Simulation summary

In3GaP4 in P-43m, (100) surface; r2SCAN; r2SCAN-calculated energy of nondissociative adsorption of CH₄: -0.08 eV